Computed values

r2SCAN meta-GGA gives F1 O7 Sb3 (space group Cmmm, no. 65) a distance between the nearest antimony and oxygen atoms of 1.89 Å and a distance between the nearest antimony and fluorine atoms of 2.12 Å.
r2SCAN meta-GGA gives Al1 Ba1 Ge1 (space group P-6m2, no. 187) a net magnetic moment μ of 0.00 μ_B/atom.